{"formula": "Ba2ZnSi", "sg": "No. 38", "xc": "DFT-r2SCAN", "volume of the conventional unit cell (8 atoms) [Å³]": 270.8}
{"formula": "Ge3C", "sg": "No. 31", "xc": "GFN1-xTB (tight binding)", "volume of the conventional unit cell [Å³]": 144.9, "number of formula units Z": 2}
{"formula": "AsNiO3", "sg": "No. 62", "xc": "DFT-r2SCAN", "remark": "not the ground state; doubtful: the cells may be in different spin or electronic states, so their differences needn't come from the stated change", "volume of the conventional unit cell [Å³]": 209.8, "number of atoms in the cell": 20, "volume per atom [Å³]": 10.49}
{"formula": "hexagonal tungsten monocarbide", "sg": "No. 187", "xc": "DFT-PBEsol", "volume of the conventional unit cell [Å³]": 20.59, "number of formula units Z": 1, "volume per atom [Å³]": 10.30}